Computed values

rVV10 gives GaSbSeTe2 in C2/m an electronic density of states near the Fermi level (within about 0.2 eV) of 0.116 states/eV per atom. r²SCAN+rVV10 predicts that a Pd3S(001)/TiO2(101) [I41/amd] junction has a shortest interatomic distance across the interface of 2.12 Å and a potential step due to the interface dipole of -0.31 eV.